LaCo2AlO5 (P1) was studied in r2SCAN+U, where its D_calc equals 6.02 g/cc and its E_compound − E_competing phases equals 76 meV atom⁻¹.